DFT results

formula	space group	system	method	remark	result
ordered CsNa0.5Li0.5MnTe2	C222	-	PBEsol	not the ground state	average volume per atom 32.3 Å^3/atom
Ta2ScMgN4	P2/m	-	r2SCAN	-	magnitude of C_Q(Sc) 1.04 MHz; frequency of the uppermost Sc NQR line 0.206 MHz
U2SbN2	I4/mmm	-	r2SCAN	-	ρλ along the worst axis 66.9 ×10⁻¹⁶ Ω m²; current spin polarization 99 %
TlHg3	Pm-3m	-	r2SCAN	-	mercury 5d density of states at the Fermi energy per eV per mercury atom 0.007; thallium 6s density of states at the Fermi energy per eV per thallium atom 0.012; thallium 6p density of states at the Fermi energy per eV per thallium atom 0.64
Li3Zn	Pm-3m	-	HSE06	-	ΔH_f -0.07 eV per atom
B1 ZrN	-	-	r2SCAN	-	highest phonon energy ħω_max 63 meV
La5PtIn2	Pbam	-	r2SCAN	-	stiffness matrix element C44 26.3 GPa; stiffness matrix element C55 25.1 GPa; stiffness matrix element C66 14.8 GPa
CrAl2InSe6	C2/c	-	r2SCAN	-	Se 4p orbital occupancy per atom 4.6; centre of gravity of the occupied Se 4p states with respect to the top of the valence band -2.59 eV
Ga2SrO4	P2_1	Va_Ga, Wyckoff position 2a (0.29, 0.33, 0.81)	r2SCAN with HSE06 band edges	-	zero-phonon line energy E_ZPL for capture of an electron by the defect with charge 0 2.99 eV; relaxation energy for electron capture in charge state 0 1.11 eV; ⟨ħω⟩ (e⁻ capture, initial q = 0) 64 meV; lower-bound estimate of the Huang–Rhys parameter S for electron trapping in charge state 0 17.3; classical ΔE_b for nonradiative electron capture at charge 0 0.80 eV; emission peak energy for radiative electron capture in charge state 0 1.88 eV
NiFe	Pmmn	-	r2SCAN	-	intraband plasma frequency 6.42 eV; RMS Fermi velocity 5.11 ×10⁵ m/s; λ × ρ_0 8.18 ×10⁻¹⁶ Ω m²; ħω_p,min 5.71 eV; maximum plasma frequency 6.79 eV; resistivity × MFP along the best axis 6.78 ×10⁻¹⁶ Ω m²
Nb2AuS4	P3m1	-	r2SCAN+rVV10	-	lightness (L*) 67; CIE a* -3; colour coordinate b* -4; chroma C* 5
AuBaO2	C2/m	temperature: 600 K	r2SCAN	-	frequency ω at which the normalized cumulative κ_L of 100 nm grains reaches 50% 63 cm⁻¹; frequency ω at which the normalized cumulative κ_L of 100 nm grains reaches 90% 349 cm⁻¹